First-principles data

With r²SCAN, we obtain for Cu2Na2O6Te [C2/m, #12] an elastic stiffness constant C11 of 115 GPa, an elastic stiffness constant C12 of 68.1 GPa, an elastic stiffness constant C13 of 25.7 GPa, an elastic stiffness constant C22 of 287 GPa, an elastic stiffness constant C23 of 34.9 GPa and an elastic stiffness constant C33 of 115 GPa.
With r2SCAN+rVV10, we obtain for ordered MoTe1.5Se0.5 [Pm, #6] a plasma frequency of 1.40 eV, a root mean square (RMS) electron velocity on the Fermi surface of 3.06 ×10⁵ m/s, a resistivity–mean free path product (ρλ) of 80.9 ×10⁻¹⁶ Ω m², a smallest intraband plasma frequency of 0.61 eV, a largest principal value of ωp of 1.70 eV and a ρ0λ along the best axis of 53.8 ×10⁻¹⁶ Ω m².
With r²SCAN, we obtain for Li2RhGe2 [R-3m] a Fermi-level DOS projected onto Rh 4d orbitals (per eV per Rh atom) of 0.32, a Fermi-level DOS projected onto Ge 4s orbitals (per eV per Ge atom) of 0.036 and a Fermi-level DOS projected onto Ge 4p orbitals (per eV per Ge atom) of 0.37.
Calculations on B_i migration in B3Nb2 [Cmcm, #63] (path: the easiest) with r2SCAN on a learned potential's paths yield a migration barrier Em of 2.06 eV.
With r2SCAN+U, we obtain for SrVF5 [C2/c] a calculated E_gap of 1.89 eV.
With r²SCAN, we obtain for Ca3HfNa2O6 [C2/m, #12] a formation energy from the elements of -3.00 eV/atom.
Calculations on a S-for-P substitution in c-BP (optimal growth conditions for forming the defect) with r2SCAN with HSE06 band edges (remark: further charges may be stable) yield a formation energy with the Fermi level at midgap of 1.20 eV.
With HSE06, we obtain for Ag on Al's site in amorphous Zr2Al2O7 (mean over sites) (remark: this method failed its lab check; a learned potential made the glass; only 1 of 6 sites gave a value) a defect U_eff, charge state 0 of 0.64 eV.